Simulation summary

Zr3Pd15Si2 [P4/mmm, tetragonal] | r2SCAN | formation energy: -0.68 eV per atom